formula; symmetry; case; theory; remark; result; lab value
Pm-3m CsCl(110) on R3m InGaZnO4(11-20); -; -; r2SCAN+rVV10; -; "separation work 0.554 J/m2; shortest interatomic distance across the interface 2.45 Å; interfacial dipole energy -1.44 eV"; -
Cs2PdCl2F4; I4/mmm; -; r2SCAN meta-GGA; -; "V_zz(Cs) 7.27 ×10²¹ V/m²; (V_xx − V_yy)/V_zz at the Cs site 0.00; absolute value of eQV_zz/h at the cesium nucleus 0.603 MHz; highest nuclear quadrupole resonance frequency of cesium 0.129 MHz; V_zz(Cl) 26.8 ×10²¹ V/m²; (V_xx − V_yy)/V_zz at the Cl site 0.00"; -
Li4RhH4; I4/m; -; r2SCAN meta-GGA; -; "volumetric mass density 2.81 g/cc; formation energy ΔE_cp relative to the most competing phases -14 meV/atom; crystal binding energy relative to isolated atoms 2.80 eV atom⁻¹; density of states at the Fermi energy 0.13 per eV per atom"; density 2.707 g/cm³ (tetragonal, single crystal, single-crystal X-ray diffraction)
RbV(SO4)2; P-3; -; r2SCAN+U; -; "occupation n_4p per Rb atom 6.0; mean energy of the filled rubidium 4p states measured from the valence band edge -9.27 eV; occupation n_3d per V atom 3.1; mean energy of the filled vanadium 3d states measured from the valence band edge -2.21 eV; occupation n_3p per S atom 1.2; mean energy of the filled sulfur 3p states measured from the valence band edge -7.49 eV"; -
AcCl3; P6_3/m; Se(Cl) defect; r2SCAN+rVV10 with HSE06 band edges; further charges may be stable; "zero-phonon line (ZPL) for electron capture at q = 0 3.61 eV; Franck–Condon shift for electron capture at charge 0 0.91 eV; average vibrational quantum for electron capture by a centre of charge 0 18 meV; lower-bound estimate of the Huang–Rhys parameter S for electron trapping in charge state 0 50.2; classical barrier height E_b for radiationless electron capture at defect charge 0 1.99 eV; photoluminescence peak energy for radiative recombination of a conduction-band electron with the defect in charge state 0 2.70 eV"; -
LaV2O6(IO3); Pbcm; vanadium interstitial, host decomposition products as atomic reservoirs; r2SCAN with HSE06 band edges; further charges may be stable; formation energy at the VBM for charge state +1 3.36 eV; -
Y6ScSe8; Fm-3m; -; r2SCAN+rVV10; -; "elastic stiffness C11 189 GPa; elastic stiffness C12 19.9 GPa; elastic stiffness C44 28.2 GPa"; -
La2NiSb; Pnma; uniaxial [001] strain of +2%; HSE06 hybrid DFT; -; "average DOS within approximately ±0.4 eV of the Fermi level 0.628 states/eV per atom; energy difference ΔE with respect to the unstrained lattice 1.658 meV/atom; longitudinal stress in uniaxial tension (+) or compression (−) 0.955 GPa"; -
Au/GaAs junction, Au(001) on GaAs(001), with Si_Ga at the interface; -; 1.56×10¹⁴ cm⁻²; r2SCAN meta-GGA; "a lone dopant may differ; an idealized interface; this method failed its lab check on Si and Ge"; "relative energy (Ga site in bulk-like GaAs vs. main interface site) 1.13 eV; relative energy ΔE (substituting for Ga in GaAs atomic layer 7, main interface site = 0) 0.89 eV; energy on the Ga site in the third GaAs atomic layer relative to the main interface site 0.36 eV; relative energy when substituting for Ga in the first GaAs atomic layer (main interface site = 0) 0.00 eV"; -
BaSrPt; P4/nmm; -; DFT (PBEsol); -; V/N 32.9 Å³/atom; -
RbCuMn2Cl8; P-3; -; r2SCAN+U+rVV10; -; "electron eff. mass (ab plane) 2.1 m_e; conduction-band effective mass along c 1.2 m_e"; -
beta-ThAs2; -; -; r2SCAN meta-GGA; -; "closest As–As contact distance 2.90 Å; nearest-neighbour bond length d(Th–As) 2.99 Å"; -
rhombohedral SbI3; -; -; HSE06 hybrid DFT; -; ΔH_f -0.38 eV atom⁻¹; formation enthalpy -23 kcal/mol, or -0.249 eV/atom (BiI3 type, 298 K)
YAgW2O8; C2/m; -; HSE06 hybrid DFT; -; "calculated smallest direct gap 4.53 eV; calculated band gap including spin-orbit coupling 4.44 eV; calculated SOC-corrected minimum direct gap 4.46 eV"; -
amorphous IZO (Zn:In = 64:36); -; -; r2SCAN+rVV10; "a learned potential made the glass; this method failed its lab check; its conductivities tend to be low"; κ_AF(600 K) 0.853 W/(m·K); -
amorphous ZTO (Zn:Sn = 64:36); -; -; r2SCAN+rVV10; "a learned potential made the glass; this method failed its lab check; its conductivities tend to be low"; κ_AF(600 K) 0.918 W/(m·K); -